Calculated properties

Cs₂SiH₆ (space group P3̄m1, no. 164) by hybrid DFT (HSE06) → volume of the conventional unit cell (9 atoms) 149.5 Å³, volume per atom 16.61 Å³
AuSi₄Sb₂ (space group C2/m, no. 12) by hybrid DFT (HSE06) → volume of the conventional unit cell 300.3 Å³, number of formula units Z 2, volume per atom 21.45 Å³
BiCa₂Cl (space group P3m1, no. 156) by DFT (LDA) → volume of the conventional unit cell 131.2 Å³, number of formula units Z 1
CdFe3S4 (space group P-43m) by DFT (r2SCAN) → volume of the conventional unit cell (8 atoms) 165.6 Å³, volume per atom 20.70 Å³
Ge₃ZrO₈ (space group Cmmm, no. 65) by SevenNet-l3i5 (machine-learned potential) → volume of the conventional unit cell (24 atoms) 245.7 Å³, volume per atom 10.24 Å³
Ru₂Am₂O₇ (space group Fd3̄m, no. 227) by DFT (r2SCAN) → volume of the conventional unit cell (Z = 8) 1091 Å³
IrScBiO₆ (space group P3̄1c, no. 163) by DFT (r2SCAN) → volume of the conventional unit cell (18 atoms) 235.8 Å³
Zr₄CaSr₃N₈ (space group C2/m, no. 12) by DFT (r2SCAN) → volume of the conventional unit cell 457.0 Å³, number of formula units Z 2
TlPa₂C (space group R3̄m, no. 166) by DFT (r2SCAN) → volume of the conventional unit cell (hexagonal axes, Z = 3) 256.8 Å³
CoMn₃La₂Ge₄ (space group C222, no. 21) by HSEsol → volume of the conventional unit cell (20 atoms) 383.9 Å³, volume per atom 19.20 Å³
Al₄CoFe₃ (space group P4/mmm, no. 123) by DFT (r2SCAN) → volume of the conventional unit cell (Z = 1) 97.60 Å³
ordered Sn₀.₂₅Ge₀.₅Si₀.₂₅S₂ (space group P2, no. 3) by hybrid DFT (HSE06) → volume of the conventional unit cell (12 atoms) 303.8 Å³
KNaHgSe2 (space group P2/c) by r2SCAN+rVV10 → volume of the conventional unit cell 308.2 Å³, number of formula units Z 2
AlFe₅ (space group C2/m, no. 12) by DFT (r2SCAN) → volume of the conventional unit cell 143.2 Å³, number of atoms in the cell 12
AlScGa₄In₂Se₁₂ (space group P1, no. 1) by DFT-PBEsol → volume of the conventional unit cell 470.4 Å³, number of atoms in the cell 20, volume per atom 23.52 Å³
InTe (space group Fm-3m) by TM → volume of the conventional unit cell 232.4 Å³, number of atoms in the cell 8
NiIr₂CoSi₄ (space group Pm, no. 6) by DFT-PBE → volume of the conventional unit cell (8 atoms) 107.3 Å³, volume per atom 13.42 Å³
Pd₇Ta (space group I4/mmm, no. 139) by EAM (force field) → volume of the conventional unit cell (Z = 2) 242.8 Å³
Mg27Ni8TcO36 (space group P4/mmm) by r2SCAN+U → volume of the conventional unit cell 670.3 Å³, number of atoms in the cell 72
OsRuTi₂ (space group Fm3̄m, no. 225) by MACE-MPA-0 (machine-learned potential) → volume of the conventional unit cell (Z = 4) 235.1 Å³, volume per atom 14.69 Å³
SnCu₄P₁₀ (space group R3m, no. 160) by DFT (r2SCAN) → volume of the conventional unit cell (hexagonal axes) 813.6 Å³, number of formula units Z 3
Bi₂Sr₂Se₇ (space group Imma, no. 74) by SevenNet-0 (machine-learned potential) → volume of the conventional unit cell 1391 Å³, number of atoms in the cell 44
GaIn₂BN₄ (space group R3m, no. 160) by hybrid DFT (HSE06) → volume of the conventional unit cell (hexagonal axes, 24 atoms) 288.6 Å³
ferroelectric CsH₂PO₄ by DFT (r2SCAN) → volume of the conventional unit cell (16 atoms) 234.7 Å³